DFT results

Formula, Symmetry, Theory, Result
Mg₃MoN₄, No. 12, MACE-MPA-0 (machine-learned potential), volume of the unit cell (32 atoms) 403.0 Å³
Li₂InGaO₄, No. 82, HSE, cell volume 189.0 Å³; number of formula units Z 2
Y5Al4, P21/c, r²SCAN, unit-cell volume 477.7 Å³; number of formula units Z 2; volume per atom 26.54 Å³
WMoSi4, Cmme, PET-MAD-S 1.6 (machine-learned potential), cell volume V 319.3 Å³; number of atoms in the cell 24
Pt₄CuBe₂, No. 139, r²SCAN, cell volume V (Z = 2) 175.3 Å³
B1 scandium nitride, -, GGA-PBE, unit cell volume 91.49 Å³; number of atoms in the cell 8; volume per atom 11.44 Å³
Yb2Si2O7, C2/m, r²SCAN, unit cell volume 278.3 Å³; number of atoms in the cell 22; volume per atom 12.65 Å³
LaCu₅Si, No. 143, r²SCAN, volume of the unit cell 1224 Å³; number of atoms in the cell 77
Hf₄Zr₂TiIrSi₈, No. 6, PET-OMat-S (machine-learned potential), unit cell volume (Z = 1) 265.7 Å³; volume per atom 16.61 Å³
Cs₂Ni(CN)₄, No. 12, r²SCAN, unit-cell volume (Z = 2) 511.9 Å³
Nb₂Al, No. 140, HSE, unit cell volume 206.2 Å³; number of formula units Z 4; volume per atom 17.18 Å³
NiV₂Se₆, No. 12, r2SCAN+D3(BJ), unit cell volume 353.6 Å³; number of formula units Z 2